First-principles data

derived from a search for surface states (r²SCAN) run on BeSi4O9 (space group C2) (remark: may differ on a face or cut of like energy) finished: surface band gap as a percentage of the bulk gap at the semi-local level = 60 %
derived from a search for surface states (r²SCAN+rVV10) run on wurtzite-kesterite copper zinc silicon sulfide finished: surface band gap as a percentage of the bulk gap at the semi-local level = 94 %